Simulation summary

Sc5SeS4 (Immm) by DFT-LDA -> density of electronic states g(E) within roughly 0.2 eV on either side of the Fermi level 0.568 states/eV per atom
TiMnIrZn (No. 216) by r2SCAN meta-GGA -> density of electronic states g(E) within roughly 0.2 eV on either side of the Fermi level 0.619 states/eV per atom, Fermi-surface average of v$_F$ 3.154 10⁵ m/s, near-E$_F$ spin polarization -14.86 %, largest local magnetic moment (spin contribution) 3.923 μB
MoAu$_2$ (No. 63), in the unit cell of MoPd$_2$ by r2SCAN meta-GGA -> density of electronic states g(E) within roughly 0.2 eV on either side of the Fermi level 0.748 states/eV per atom
Cu$_5$Ge (No. 155), +1.6% (0001) biaxial strain by r²SCAN-L -> density of electronic states g(E) within roughly 0.2 eV on either side of the Fermi level 0.306 states/eV per atom, strain-induced change in total energy 4.935 meV/atom, average in-plane stress (σ$_{xx}$ + σ$_{yy}$)/2 (tensile > 0) 3.417 GPa
Sc$_5$MnCu$_4$ (No. 123), (110)-oriented surface, 4.5 Å thin film by HSE06 hybrid DFT -> density of electronic states g(E) within roughly 0.2 eV on either side of the Fermi level 0.572 states/eV per atom, near-E$_F$ spin polarization 4.30 %, largest local magnetic moment (spin contribution) 4.053 μB
SrMgZnGa$_2$ (No. 119), +0.75% (110) biaxial strain by GGA-PBEsol -> density of electronic states g(E) within roughly 0.2 eV on either side of the Fermi level 0.430 states/eV per atom, strain-induced change in total energy 0.733 meV/atom, average in-plane stress (σ$_{xx}$ + σ$_{yy}$)/2 (tensile > 0) 0.746 GPa
TaIr (No. 51), (100)-oriented surface, 20.6 Å thin film by BLYP -> density of electronic states g(E) within roughly 0.2 eV on either side of the Fermi level 0.673 states/eV per atom
NbMo$_4$Co (No. 216), in the unit cell of NbFe$_4$Co by rev-vdW-DF2 -> density of electronic states g(E) within roughly 0.2 eV on either side of the Fermi level 0.971 states/eV per atom
MnCo2Sn (Fm-3m), +1.5% biaxial strain in the (111) plane by r2SCAN meta-GGA -> density of electronic states g(E) within roughly 0.2 eV on either side of the Fermi level 0.496 states/eV per atom, Fermi-surface average of v$_F$ 4.440 10⁵ m/s, near-E$_F$ spin polarization 3.08 %, largest local magnetic moment (spin contribution) 3.504 μB, strain-induced change in total energy 6.665 meV/atom, average in-plane stress (σ$_{xx}$ + σ$_{yy}$)/2 (tensile > 0) 5.277 GPa; vs measured: unstrained MnCo2Sn (L2_1, Fm-3m): ordered moment 3.6 μB (for Mn)
Ag$_7$Cu$_2$ (No. 12), (100)-oriented surface, 13.0 Å thin film by HSE06 hybrid DFT -> density of electronic states g(E) within roughly 0.2 eV on either side of the Fermi level 0.263 states/eV per atom
LaMnTiGe2 (I-4m2) by r2SCAN meta-GGA (remark: doubtful) -> density of electronic states g(E) within roughly 0.2 eV on either side of the Fermi level 0.700 states/eV per atom, near-E$_F$ spin polarization -33.31 %, G$_{VRH}$ 50.72 GPa, VRH Young's modulus 127.0 GPa, c$_{11}$ 142.9 GPa, c$_{12}$ 56.44 GPa
In$_2$AgP (No. 63), in the unit cell of Na$_2$AgP by GGA-PBEsol -> density of electronic states g(E) within roughly 0.2 eV on either side of the Fermi level 0.394 states/eV per atom